Simulation summary

When a rhombohedral GeTe(11-20)/tetragonal Rb2HgO2(001) stack is calculated with r2SCAN+rVV10, the work of separation is 0.223 J/m², the shortest distance across is 3.73 Å and the interface dipole is 1.31 eV.

When Cs2SBr4 (space group I4/mmm) is calculated with HSE06 hybrid DFT, the computed band gap is 2.97 eV.

When ordered RhIn0.2Al0.8 (space group P4/mmm, tetragonal) is calculated with r2SCAN meta-GGA, the field gradient Vzz (In) is -6.05 ×10²¹ V/m², the field gradient's asymmetry (In) is 0.00, the quadrupole coupling size (In) is 113 MHz and the highest NQR line (In) is 18.8 MHz.

When mobile electrons in davidlloydite (Zn3(AsO4)2·4H2O) is calculated with HSE06 + spin-orbit coupling, the Seebeck coefficient at 300 K (doping 1e+18 per cm³) is -385 μV/K, the Seebeck coefficient at 300 K (doping 1e+19 per cm³) is -196 μV/K and the Seebeck coefficient at 300 K (doping 1e+20 per cm³) is -60 μV/K.

When FeCeSiN (space group P4/nmm, tetragonal) is calculated with r2SCAN meta-GGA, the absorption of a small sphere in water (400 to 700 nm) is 17 μm²/μm³ and the absorption of a small sphere in water (700 to 1350 nm) is 6.1 μm²/μm³.

We ran r2SCAN+rVV10 on CeBiOS2 (space group P4/nmm) and found that its electrons per atom (filled shells, Bi 6p) is 1.9, its band centre from the Fermi level (filled shells, Bi 6p) is -4.66 eV, its electrons per atom (filled shells, O 2p) is 4.7, its band centre from the Fermi level (filled shells, O 2p) is -4.34 eV, its electrons per atom (filled shells, S 3p) is 4.6 and its band centre from the Fermi level (filled shells, S 3p) is -3.53 eV.

When RuAlF6 (space group R-3, rhombohedral) is calculated with r2SCAN + spin-orbit coupling, the magnetic anisotropy constant is -6.79 MJ/m³, the magnetic anisotropy energy is -3.9 meV per magnetic atom and the spin magnetisation is 0.13 T.

We ran r2SCAN meta-GGA on LaAu2ZnSi2 (space group P-3m1) and found that its density of states within about 0.2 eV of the Fermi level is 0.389 states/eV per atom, its Drude plasma energy (mean over directions) is 4.340 eV, its Drude plasma energy (in the basal plane) is 4.341 eV, its Drude plasma energy (along c) is 4.337 eV, its resistivity times mean free path, ρλ (mean over directions) is 16.69 10⁻¹⁶ Ω m² and its resistivity times mean free path, ρλ (in the basal plane) is 16.87 10⁻¹⁶ Ω m².

We ran OFR2 on SrCa3Se8 (space group P2) and found that its volume is 25.8 Å³ per atom.

We ran r2SCAN meta-GGA on RuV2 (space group I4/mmm, tetragonal) and found that its bulk modulus is 253 GPa.

We ran r2SCAN meta-GGA on GaNaAsH (space group P6_3mc, hexagonal) and found that its density is 3.819 g/cm³, its mean distance to the nearest neighbour is 2.035 Å, its lattice constant a is 3.968 Å, its lattice constant c is 10.76 Å and its mean distance from the As site to its 3 nearest neighbours is 2.454 Å.

When C13H8BrClFNO (space group P-1, triclinic) is calculated with r2SCAN+rVV10, the mean Bader basin volume (C) is 9.7 Å³, the mean Bader basin volume (H) is 5.9 Å³, the mean Bader basin volume (O) is 16.5 Å³, the mean Bader basin volume (N) is 14.2 Å³, the mean Bader basin volume (Br) is 36.8 Å³ and the mean Bader basin volume (Cl) is 30.6 Å³.

We ran r2SCAN+U+rVV10 on NiFr2O2 (space group I4/mmm, tetragonal) and found that its formation energy is -1.19 eV per atom.

When AgGaTeSe (space group Cc) is calculated with Boltzmann equation in r2SCAN+rVV10, the share of the lattice thermal conductivity that is tunnelling between modes at 300 K by the Boltzmann equation in r2SCAN is 10.65 %, the ratio of the best direction's lattice thermal conductivity to the worst's at 300 K by the Boltzmann equation in r2SCAN is 1.08, the lattice thermal conductivity in its worst direction at 300 K by the Boltzmann equation in r2SCAN is 0.92 W/(m K), the mean width of the phonons, as a share of their frequency, at 300 K by the Boltzmann equation in r2SCAN is 4.26 % and the mean lattice thermal conductivity at 300 K by the Boltzmann equation in r2SCAN is 0.95 W/(m K).

We ran rMS-RPBEl on Zr3Ge4 (space group Cmcm) (+2% biaxial strain in the (100) plane) and found that its computed band gap is 0.00 eV.

We ran r2SCAN + spin-orbit coupling on hole transport in ordered Ba0.5Sr0.5SeO4 (space group R-3, rhombohedral) (remark: The holes are so heavy that they may hop rather than move in bands, which the calculation assumes) and found that its Seebeck coefficient at 900 K (doping 1e+18 per cm³) is 883 μV/K, its Seebeck coefficient at 900 K (doping 1e+19 per cm³) is 685 μV/K, its Seebeck coefficient at 900 K (doping 1e+20 per cm³) is 486 μV/K and its Seebeck coefficient at 900 K (doping 1e+21 per cm³) is 289 μV/K.